We ran r2SCAN+rVV10 on Ni(111) grown on Bi₂Te₃(0001) and found that its shortest distance across is 2.56 Å.
We ran r2SCAN+rVV10 on Cmcm NiB(010) on P-6m2 InSe(0001) and found that its shortest distance across is 2.54 Å and its interface dipole is 0.57 eV.
When F-43m AlSb(100) on F-43m ZnTe(100), fit 2 is calculated with r2SCAN+rVV10, the shortest distance across is 2.57 Å.
We ran r2SCAN+rVV10 on Cd(0001) grown on MgO(100) and found that its shortest distance across is 2.75 Å and its interface dipole is 0.749 eV.
We ran r2SCAN+rVV10 on MgAl₂O₄(100) grown on FeAs₂(101) and found that its shortest distance across is 1.97 Å.
When Cmcm YGe(111) on Fm-3m LiF(100) is calculated with r2SCAN+rVV10, the shortest distance across is 2.36 Å and the interface dipole is 1.69 eV.
We ran r2SCAN+rVV10 on Fm-3m YP(100) on Pnma PbBi2S4(001) and found that its shortest distance across is 2.75 Å.
We ran r2SCAN+rVV10 on V(110) grown on Mg₃Sb₂(0001) and found that its shortest distance across is 2.66 Å and its interface dipole is 2.16 eV.
We ran r2SCAN+rVV10 on WSi₂(001) grown on MgAl₂O₄(110) and found that its shortest distance across is 1.68 Å and its interface dipole is 0.31 eV.
We ran r2SCAN+rVV10 on hexagonal C(0001) grown on Rb₂S(111) and found that its shortest distance across is 3.23 Å and its interface dipole is 1.56 eV.
When ZrSiS(001) grown on Sr₃Ti₂O₇(001) is calculated with r2SCAN+rVV10, the shortest distance across is 3.12 Å and the interface dipole is 0.79 eV.
When SiO₂(001) [I-42d] grown on Mg₂NF(001) is calculated with r2SCAN+rVV10, the shortest distance across is 1.68 Å.
We ran r2SCAN+rVV10 on hexagonal NbN(10-10) grown on IrF₃(11-20) and found that its shortest distance across is 2.07 Å and its interface dipole is -1.81 eV.
We ran r2SCAN+rVV10 on MoB₂(10-14) grown on BaSi₂O₅(100) and found that its shortest distance across is 2.14 Å and its interface dipole is 2.70 eV.
We ran r2SCAN+rVV10 on AlTi₄N₃(0001) grown on Ge₂ON₂(100) and found that its shortest distance across is 1.95 Å and its interface dipole is -2.55 eV.
When Pm-3m HfRu(111) on Pnma Sb2Se3(100) is calculated with r2SCAN+rVV10, the shortest distance across is 2.48 Å and the interface dipole is -0.99 eV.